DFT results

Crystal & Space group & Functional & Result \\
\hline
K2CuAs & Cmcm & r2SCAN+rVV10 & unit cell volume (Z = 4) 433.1 Å³; volume per atom 27.07 Å³ \\
LiBiOSe & P4/nmm, #129 & HSE06 & unit cell volume (Z = 2) 140.5 Å³ \\
Ag2AlGaO4 & P2/m, #10 & PBEsol & cell volume 91.53 Å³; number of formula units Z 1; volume per atom 11.44 Å³ \\
C4H6P10 & P2_1/c, #14 & rVV10 & unit cell volume (Z = 2) 645.6 Å³; volume per atom 16.14 Å³ \\
ScSi2TaO8 & I-4, #82 & r2SCAN & unit cell volume (24 atoms) 225.1 Å³ \\
B1 LaP & - & BEEF-vdW & conventional cell volume 223.2 Å³; number of atoms in the cell 8 \\
V2O5 & Cm & SevenNet-l3i5 (machine-learned potential) & cell volume V 534.6 Å³; number of formula units Z 6 \\
Ca2TeCl2 & P-3m1 & PBEsol & unit-cell volume 135.9 Å³; number of atoms in the cell 5 \\
LaAl & Pm-3m, #221 & r2SCAN & volume of the conventional unit cell 55.40 Å³; number of formula units Z 1 \\
Ta11Pd & Cmmm, #65 & r2SCAN & conventional cell volume (Z = 10) 2164 Å³ \\
Hf2SbS5Br & P2_1/m, #11 & PBE & unit cell volume 574.4 Å³; number of formula units Z 2; volume per atom 31.91 Å³ \\
Cs2RbNa3As2 & R-3m, #166 & OFR2 & cell volume (hexagonal axes) 932.7 Å³; number of formula units Z 3 \\
Al4SbAsBi2 & I-4 & HSE06 & conventional cell volume 460.8 Å³; number of formula units Z 2; volume per atom 28.80 Å³ \\
SrAgAl & Pmma, #51 & r2SCAN & cell volume 304.1 Å³; number of formula units Z 4 \\
Sr2HfRuO6 & C2/m, #12 & PBE & unit cell volume 263.8 Å³; number of formula units Z 2 \\
ordered Ni2Ge0.75Si0.25 & P-6m2, #187 & r2SCAN & conventional cell volume 135.7 Å³; number of atoms in the cell 12 \\